Computed values

At the r2SCAN level, intermetallic Ir<sub>2</sub>NiGa (P4/mmm, #123) shows a c<sub>13</sub> of 237.5 GPa, a c<sub>33</sub> of 351.1 GPa, a c<sub>44</sub> of 173.4 GPa, a Poisson's ratio (Voigt–Reuss–Hill average) of 0.339, a v<sub>L</sub> (polycrystal) of 4.984 km s⁻¹ and a shear sound speed (polycrystalline) of 2.459 km s⁻¹.

According to r2SCAN, BaAu<sub>3</sub>Ge (barium gold germanide) (I4mm, #107) has an electronic DOS in a window of about ±0.2 eV centered on the Fermi energy of 0.429 states/eV per atom.